compound & space group & system & functional & result \\
\hline
Rb$_{2}$GeI$_{2}$Cl$_{2}$ & No. 139 & - & r²SCAN+rVV10 & quadrupole coupling size (Ge) 22.7 MHz; highest NQR line (Ge) 3.79 MHz; field gradient Vzz (I) 23.1 ×10²¹ V/m²; field gradient's asymmetry (I) 0.00; quadrupole coupling size (I) 384 MHz; highest NQR line (I) 115 MHz \\
ordered Mg$_{0.25}$Cd$_{0.75}$O & No. 215 & $\mathrm{Li_{Cd}}$ center & DFT-HSE06 & transition level above valence band (+1/-1) 0.62 eV; transition level below conduction band (+1/-1) 1.21 eV \\